First-principles data

According to r2SCAN+rVV10, a (110)-oriented ZrIrGa2 surface (Cmcm) (7.7 Å film) has a work function of 3.51 eV.
At the rSCAN level, SnReS4 (C2/m) shows a magnetic moment of 0.44 μB per atom.
According to r²SCAN, amorphous Si67La26Al7 oxide (remark: a learned potential made the glass) has a static dielectric constant of 8.505.
At the r²SCAN level, LaMnFeGe2 (I-4m2) (remark: metallic, and in good metals electrons carry most of the heat) shows a bulk over shear modulus of 1.46, a longitudinal sound speed of 4.87 km/s, a transverse sound speed of 2.92 km/s, a mean sound speed of 3.23 km/s, a Debye temperature of 361 K and a minimum lattice thermal conductivity of 0.84 W/(m K).
According to r²SCAN, TiCuAl (P-62m) has a formation energy of -0.34 eV per atom.
According to r²SCAN, NbCu3 (Pmmn) has a permittivity at 633 nm (ε1) of 2.8 and a permittivity at 633 nm (ε2) of 26.
At the r²SCAN level, MnIn2Cr2S6 (C2/m) shows a field gradient Vzz (Mn) of -2.98 ×10²¹ V/m², a field gradient's asymmetry (Mn) of 0.40, a quadrupole coupling size (Mn) of 23.8 MHz, a highest NQR line (Mn) of 6.92 MHz, a field gradient Vzz (In) of -3.10 ×10²¹ V/m² and a field gradient's asymmetry (In) of 0.37.
At the r²SCAN level, CaLa4Co (P21/m) shows a field gradient Vzz (Ca) of 0.60 ×10²¹ V/m², a field gradient's asymmetry (Ca) of 0.68, a quadrupole coupling size (Ca) of 0.591 MHz, a highest NQR line (Ca) of 0.120 MHz, a field gradient Vzz (Co) of 4.38 ×10²¹ V/m² and a field gradient's asymmetry (Co) of 0.10.